DFT results

Task: estimate the r2SCAN+rVV10 result for Ba2 Bi4 In2 La1 [C2/m, #12].
Answer: 6p-projected local density of states at the Fermi level per eV per bismuth atom 0.23

Task: estimate the r2SCAN meta-GGA result for Ca1 Pt3 Si2 [C2/m, #12].
Answer: lowest formation energy of an A_B + B_A antisite defect pair 1.94 eV

Q: What does r2SCAN meta-GGA give for La(HCO2)3 [R3m, #160]?
A: The mean La on-site force constant is 189 N/m, the mean H on-site force constant is 222 N/m, the mean C on-site force constant is 925 N/m and the mean O on-site force constant is 413 N/m.

Q: What does DFT (PBEsol) give for Ga6P3SbAs2 [Cm]?
A: The longitudinal wave velocity of the polycrystalline aggregate is 5.172 km s⁻¹, the aggregate shear-wave velocity V_S is 3.002 km s⁻¹ and the Debye temperature Θ_D from the average sound velocity is 352.9 K.

Q: What does r2SCAN + spin-orbit coupling give for Fr2LiYBr6 [Fm-3m]?
A: The r2SCAN+SOC band gap is 4.46 eV.

Task: estimate the r2SCAN meta-GGA result for ThSiO4 [P21/c].
Answer: mean Th Bader volume 16.9 Å3, mean Si Bader volume 2.8 Å3 and mean O Bader volume 13.7 Å3

Q: What does r2SCAN meta-GGA give for Cd4 La1 Sr3 [P4/mmm, #123]?
A: The ρλ product along the least favorable axis is 30.5 ×10⁻¹⁶ Ω m² and the degree of transport spin polarisation is -9 %.

Task: estimate the HSE06 hybrid DFT result for Be1 Ge4 O9 [P63, #173].
Answer: net magnetization 0.00 μB per atom

Task: estimate the r2SCAN+rVV10+SOC result for a 2D form of Sn2 Te3 [R-3m, #166] (2 layers) (remark: doubtful).
Answer: cleavage energy E_cl 0.34 J/m2

Task: estimate the r2SCAN meta-GGA result for C2 Cs2 O4 [P21/c, #14].
Answer: electron density-of-states effective mass 4.3 m_0, effective density of states at the conduction band edge at 300 K 2.3e+20 cm^-3, energy separation to the next conduction band 0.00 eV, hole effective mass 18 m_0, DOS effective mass m*_DOS (holes) 20 m_0 and 300 K effective density of valence-band states N_V 2.2e+21 cm^-3

Task: estimate the r2SCAN+rVV10 result for AgIn4GaSe8 [P-42m].
Answer: stiffness matrix element C11 50.6 GPa, stiffness matrix element C12 31.7 GPa, stiffness matrix element C13 25.9 GPa, stiffness matrix element C33 41.3 GPa, stiffness matrix element C44 18.8 GPa and stiffness matrix element C66 26.7 GPa

Q: What does r2SCAN meta-GGA give for H6 La1 Y2 [I4/mmm, #139] (remark: the crystal is unstable)?
A: The reaction energy for H2 evolution is 2.11 eV per molecule.

Q: What does rev-vdW-DF2 give for Ga4 S2 Se3 Te1 [Pm, #6]?
A: The average Ga-site bond length (first coordination sphere) is 2.537 Å.

Task: estimate the r2SCAN + spin-orbit coupling result for MgCd3Te4 [P-43m].
Answer: intrinsic Seebeck coefficient at 900 K with DOS scattering -782 μV K⁻¹

Task: estimate the r2SCAN+rVV10 with HSE06 band edges result for a Cs monovacancy in C6H4CsNO3 [P21/c, #14] (in equilibrium with the phases into which the crystal would decompose) (remark: further charges may be stable).
Answer: defect formation enthalpy with the Fermi energy at midgap 1.96 eV

Q: What does r2SCAN meta-GGA give for ZrTaMn2Ir2Al2 [P-4m2]?
A: The mean net atomic charge of Zr from Bader analysis is 1.49 e, the mean net atomic charge of Ta from Bader analysis is 1.15 e, the mean net atomic charge of Mn from Bader analysis is 0.08 e, the mean net atomic charge of Ir from Bader analysis is -2.89 e and the mean net atomic charge of Al from Bader analysis is 1.49 e.